Calculated properties

According to r2SCAN+U with independent particles and HSE06's gap, at 589 nm, Ni2SiO4 in Fd-3m (gap: HSE06, wavelength: 589, thickness: 500) has a refractive index n at 589 nm (below the direct band gap) of 1.92 and a birefringence at 589 nm (if below the direct band gap) of 0.005.